Calculated properties

SrBi6O4(PO4)4 (P-1)
functional: r2SCAN
shear modulus: 39.2 GPa
Young's modulus: 98.7 GPa
Poisson ratio: 0.26
density: 6.96 g/cm³
hydrostatic bulk modulus: 66.9 GPa
universal anisotropy index: 0.86

SrAuSb (P63/mmc)
functional: r2SCAN+rVV10
shear modulus: 32.8 GPa
Young's modulus: 82.7 GPa
Poisson ratio: 0.26
density: 8.13 g/cm³
hydrostatic bulk modulus: 51.7 GPa
universal anisotropy index: 0.58

MgZn2Se3 (Cmc21)
functional: r2SCAN+rVV10
shear modulus: 23 GPa
Young's modulus: 62 GPa

CrRh6Cu (P4/mmm)
functional: r2SCAN
shear modulus: 125 GPa
Young's modulus: 320 GPa
Poisson ratio: 0.28
density: 11.4 g/cm³
hydrostatic bulk modulus: 241 GPa
universal anisotropy index: 0.54